DFT results

Pnma CoB(210) on P-6m2 ZrTe(10-10) / r2SCAN+rVV10 / work of separation 1.10 J/m² / shortest distance across 2.49 Å / contact potential 0.74 eV
a-In$_{40}$O$_{60}$, Ru$_{In}$ center, site-averaged / HSE06 (remark: this method failed its lab check; a learned potential made the glass; only 3 of 6 sites gave a value; often metastable) / transition level above valence band (0/-1) 3.28 eV / transition level below conduction band (0/-1) -1.08 eV / transition level above valence band (+1/-1) 2.98 eV / transition level below conduction band (+1/-1) -0.78 eV
P2$_1$/m Nb$_2$Se$_3$(10$\bar{1}$) on top of Fm$\bar{3}$m Xe(110) / r2SCAN+rVV10 / shortest distance across 3.79 Å / interface dipole 0.192 eV
cesium mercury palladium fluoride CsHgPd$_2$F$_8$ (P$\bar{1}$, no. 2) / r²SCAN / Curie Weiss temperature 258 K